| compound | space group | system | theory | remark | result |
|---|---|---|---|---|---|
| NaLiBaSn | F-43m | - | r2SCAN | - | energy above hull 51 meV/atom; cohesive energy 2.44 eV/atom; states at Fermi level 0.07 per eV per atom; unenhanced Sommerfeld coefficient 0.68 mJ/(mol K²); density 4.21 g/cm³; formation energy with spin-orbit coupling -0.453 eV/atom |
| melt-quenched amorphous Hf$_{0.73}$Si$_{0.27}$O$_{0.839}$N$_{0.774}$ | - | - | r2SCAN+rVV10 | a learned potential made the glass | vibrational entropy at 300 K 2.24 k_B per atom; zero-point energy 78.4 meV/atom |
| hexagonal Y-Mg-Ga compound YMgGa | P$\bar{6}$2m | - | r2SCAN | - | energy above hull 0.0 meV/atom; cohesive energy 3.47 eV/atom; states at Fermi level 0.11 per eV per atom; unenhanced Sommerfeld coefficient 0.75 mJ/(mol K²); density 4.50 g/cm³ |
| rhombohedral Ca-In compound Ca$_{5}$In$_{2}$ | R$\bar{3}$m | - | r2SCAN | - | energy above hull 12 meV/atom; cohesive energy 2.59 eV/atom; states at Fermi level 0.15 per eV per atom; unenhanced Sommerfeld coefficient 2.45 mJ/(mol K²); density 3.05 g/cm³ |
| monoclinic strontium lanthanum yttrium selenide (SrLaY$_{2}$Se$_{4}$) | P2/m | - | r2SCAN+rVV10 | - | energy above hull 23 meV/atom; cohesive energy 5.38 eV/atom; states at Fermi level 0.44 per eV per atom; unenhanced Sommerfeld coefficient 8.40 mJ/(mol K²); density 5.74 g/cm³ |
| monoclinic Ba-Ga-Sn compound Ba$_{2}$GaSn$_{3}$ | Cm | - | r2SCAN | - | energy above hull 18 meV/atom; cohesive energy 3.45 eV/atom; states at Fermi level 0.43 per eV per atom; unenhanced Sommerfeld coefficient 6.12 mJ/(mol K²); density 5.71 g/cm³; formation energy with spin-orbit coupling -0.668 eV/atom |
| tetragonal scandium titanium indium nitride (ScTi$_{2}$InN) | P4/mmm | - | PBEsol+DMFT | - | electronic heat capacity coefficient γ 15.395 mJ/(mol K²) |
| Cu3ZnAl2 | Imma | - | r2SCAN | - | energy above hull 19 meV/atom; cohesive energy 3.58 eV/atom; states at Fermi level 0.15 per eV per atom; unenhanced Sommerfeld coefficient 2.16 mJ/(mol K²); density 6.76 g/cm³ |
| CaAsP | Pm | - | r2SCAN | - | energy above hull 83 meV/atom; cohesive energy 3.62 eV/atom; states at Fermi level 0.011 per eV per atom; unenhanced Sommerfeld coefficient 0.09 mJ/(mol K²); density 3.71 g/cm³ |
| orthorhombic Co-Zn-In compound CoZnIn | Pmmm | - | r2SCAN | - | energy above hull 90 meV/atom; cohesive energy 2.83 eV/atom; states at Fermi level 0.28 per eV per atom; unenhanced Sommerfeld coefficient 2.01 mJ/(mol K²); density 7.78 g/cm³ |
| triclinic magnesium chromium americium oxide (MgCr$_{3}$Am$_{4}$O$_{12}$) | P$\bar{1}$ | - | r2SCAN+U | - | energy above hull 25 meV/atom; states at Fermi level 0.30 per eV per atom; unenhanced Sommerfeld coefficient 14.2 mJ/(mol K²); density 9.77 g/cm³; formation energy with spin-orbit coupling -2.971 eV/atom |
| melt-quenched amorphous Si$_{0.73}$Al$_{0.27}$O$_{0.541}$N$_{0.883}$ | - | - | r2SCAN+rVV10 | a learned potential made the glass | vibrational entropy at 300 K 1.37 k_B per atom; zero-point energy 106 meV/atom |
| tetragonal strontium protactinium selenide (SrPa$_{2}$Se$_{5}$) | I4/mcm | - | r2SCAN+rVV10 | - | energy above hull 20 meV/atom; cohesive energy 5.47 eV/atom; states at Fermi level 0.41 per eV per atom; unenhanced Sommerfeld coefficient 7.84 mJ/(mol K²); density 7.63 g/cm³; formation energy with spin-orbit coupling -1.832 eV/atom |
| hexagonal U-Pt-Ga compound UPtGa | P$\bar{6}$2m | - | r2SCAN | - | isochoric heat capacity (50 K) 35.7 J/(mol K); isochoric heat capacity (100 K) 59.7 J/(mol K); isochoric heat capacity (200 K) 70.5 J/(mol K); isochoric heat capacity (298 K) 72.9 J/(mol K); isochoric heat capacity (600 K) 74.4 J/(mol K); isochoric heat capacity (1000 K) 74.7 J/(mol K) |
| tetragonal V-Ni-Pd compound V$_{5}$NiPd$_{4}$ | P4/mmm | - | r2SCAN | - | energy above hull 56 meV/atom; cohesive energy 4.64 eV/atom; states at Fermi level 0.91 per eV per atom; unenhanced Sommerfeld coefficient 21.4 mJ/(mol K²); density 8.92 g/cm³ |
| CaCu3Zn2 | P6/mmm | - | r2SCAN, harmonic | - | ratio of the lowest phonon gap's upper edge to its lower (1 if there is no gap) by r2SCAN 1; zero-point energy by r2SCAN 27.9 meV per atom; vibrational entropy at 298 K by r2SCAN 212.4 J/(mol K) |
| cubic niobium ruthenium arsenide (NbRuAs) | F$\bar{4}$3m | - | PET-OMAD-S (machine-learned potential) | - | lowest optical phonon at the zone centre (negative if imaginary) 195.9 cm⁻¹; mean linear thermal expansion coefficient at 300 K 7.514 10⁻⁶/K; mean Grüneisen parameter at 300 K 1.792; heat capacity at constant pressure at 300 K 70.38 J/(mol K); entropy at 298.15 K 87.96 J/(mol K) |
| hexagonal calcium zinc silicide (CaZnSi) | P6$_{3}$/mmc | - | r2SCAN | - | energy above hull 23 meV/atom; cohesive energy 3.25 eV/atom; states at Fermi level 0.26 per eV per atom; unenhanced Sommerfeld coefficient 1.86 mJ/(mol K²); density 3.47 g/cm³ |
| tetragonal rhodium zinc silicide (Rh$_{2}$ZnSi) | P4/mmm | - | r2SCAN | - | energy above hull 15 meV/atom; cohesive energy 4.97 eV/atom; states at Fermi level 0.33 per eV per atom; unenhanced Sommerfeld coefficient 3.08 mJ/(mol K²); density 9.58 g/cm³ |
| orthorhombic sodium triniobate (NaNb3O8) | Pmmn | - | r2SCAN | - | vibrational entropy (50 K) 16 J/(mol K); vibrational entropy (100 K) 61 J/(mol K); vibrational entropy (200 K) 161 J/(mol K); vibrational entropy (298 K) 244 J/(mol K); vibrational entropy (600 K) 421 J/(mol K); vibrational entropy (1000 K) 566 J/(mol K) |
| monoclinic barium platinum arsenide (BaPt$_{2}$As$_{2}$) | C2/m | - | r2SCAN | - | energy above hull 92 meV/atom; cohesive energy 4.65 eV/atom; states at Fermi level 0.56 per eV per atom; unenhanced Sommerfeld coefficient 6.65 mJ/(mol K²); density 9.81 g/cm³; formation energy with spin-orbit coupling -0.799 eV/atom |
| cubic Rb-Zn compound RbZn$_{13}$ | Fm$\bar{3}$c | - | r2SCAN | - | energy above hull 0.0 meV/atom; cohesive energy 1.50 eV/atom; states at Fermi level 0.14 per eV per atom; unenhanced Sommerfeld coefficient 4.6 mJ/(mol K²); density 6.82 g/cm³ |
| tetragonal Mn-Co-Rh compound Mn$_{6}$CoRh | P4/mmm | - | r2SCAN | - | energy above hull 50 meV/atom; cohesive energy 3.89 eV/atom; states at Fermi level 0.48 per eV per atom; unenhanced Sommerfeld coefficient 8.96 mJ/(mol K²); density 7.62 g/cm³ |
| tetragonal V-Co compound VCo$_{3}$ | I4/mmm | - | PBEsol+DMFT | - | electronic heat capacity coefficient γ 28.700 mJ/(mol K²) |
| tetragonal Rh-Pt-Au compound RhPt$_{6}$Au | P4/mmm | - | r2SCAN | - | energy above hull 25 meV/atom; cohesive energy 5.36 eV/atom; states at Fermi level 1.02 per eV per atom; unenhanced Sommerfeld coefficient 19.20 mJ/(mol K²); density 19.78 g/cm³; formation energy with spin-orbit coupling 0.012 eV/atom |
| Hf2CSb | P63/mmc | - | r2SCAN, harmonic, at constant volume | - | harmonic heat capacity at 298 K by r2SCAN 87.2 J/(mol K) |
| monoclinic Sr-Zn-Al compound Sr$_{2}$Zn$_{3}$Al | Cm | - | r2SCAN | - | energy above hull 8 meV/atom; cohesive energy 2.19 eV/atom; states at Fermi level 0.46 per eV per atom; unenhanced Sommerfeld coefficient 6.48 mJ/(mol K²); density 4.58 g/cm³ |
| hexagonal Y-Ir-Ni-Al compound Y$_{3}$IrNi$_{2}$Al$_{3}$ | P$\bar{6}$2m | fixed Y$_{3}$IrPd$_{2}$Al$_{3}$ cell | PBEsol+DMFT | - | electronic heat capacity coefficient γ 15.759 mJ/(mol K²) |
| orthorhombic vanadium tungsten nitride (VWN$_{2}$) | Pmm2 | - | PET-OMAD-S (machine-learned potential) | - | lowest optical phonon at the zone centre (negative if imaginary) 201.2 cm⁻¹; mean linear thermal expansion coefficient at 300 K 5.678 10⁻⁶/K; mean Grüneisen parameter at 300 K 1.728; heat capacity at constant pressure at 300 K 74.72 J/(mol K); entropy at 298.15 K 64.12 J/(mol K) |
| Na$_{3}$Li$_{3}$Sc$_{2}$F$_{12}$ garnet | - | - | r2SCAN | - | vibrational entropy (50 K) 32 J/(mol K); vibrational entropy (100 K) 126 J/(mol K); vibrational entropy (200 K) 320 J/(mol K); vibrational entropy (298 K) 472 J/(mol K); vibrational entropy (600 K) 788 J/(mol K); vibrational entropy (1000 K) 1034 J/(mol K) |
| monoclinic Ir-Co compound IrCo$_{2}$ | C2/m | (001) surface plane, slab thickness = 17.5 Å | PBEsol+DMFT | - | electronic heat capacity coefficient γ 36.27 mJ/(mol K²) |
| TiCoPtZn | F-43m | - | PBEsol+DMFT | not the ground state | electronic heat capacity coefficient γ 22.856 mJ/(mol K²) |